{"compound": "Sc₆PSe₃S₂", "space_group": "C2/m, monoclinic", "method": "r²SCAN", "unit cell volume [Å³]": 462.2, "number of atoms in the cell": 24}
{"compound": "RaCaSe2", "space_group": "R-3m", "method": "SOGGA", "unit cell volume (hexagonal axes) [Å³]": 373.8, "number of atoms in the cell": 12}
{"compound": "RbNa₂AsF₆", "space_group": "Fm3̄m, cubic", "method": "PET-MAD-S 1.6 (machine-learned potential)", "unit cell volume [Å³]": 779.7, "number of formula units Z": 4}
{"compound": "Hf₃WSe₅Te₃", "space_group": "P3m1, trigonal", "method": "rVV10", "unit cell volume (Z = 1) [Å³]": 317.8}